Calculations on CeMgZn2 in Fm-3m with r2SCAN yield a Ce local moment of 0.88 μ_B.

With r²SCAN+U, we obtain for Ag3CrCl2F6 in C2/m a Cr local moment of 1.98 μ_B and a Cl local moment of -0.17 μ_B.

With r2SCAN, we obtain for Zr3Co6Si2 in Im-3m a Zr local moment of -0.17 μ_B and a Co local moment of 1.02 μ_B.

Calculations on MnPd5Sn in P4/mmm with r2SCAN yield a Mn local moment of 4.20 μ_B.

Calculations on AgMn4O8 in I4/m with r²SCAN+U yield a Mn local moment of 2.92 μ_B.

Calculations on Sr4InN in Cmcm with r²SCAN+rVV10 yield an In local moment of -0.17 μ_B.

With r2SCAN, we obtain for La2MgZn2 in P4/mbm a La local moment of 0.17 μ_B, a Mg local moment of 0.05 μ_B and a Zn local moment of 0.05 μ_B.

Calculations on FePd8Au2 in C2/m with r2SCAN yield a Fe local moment of 3.63 μ_B and an Au local moment of 0.04 μ_B.

With r2SCAN, we obtain for Sr2NiPt4Sb3 in P-4m2 a Ni local moment of 0.93 μ_B.

With r²SCAN+rVV10, we obtain for C14H28MnN6O4S2 in P-1 a Mn local moment of 4.20 μ_B.

Calculations on PuSbOS2 in P21/m with r²SCAN+rVV10 yield a Pu local moment of 4.18 μ_B and an O local moment of -0.04 μ_B.

With r2SCAN, we obtain for LaFe4B in P6/mmm a B local moment of -0.22 μ_B.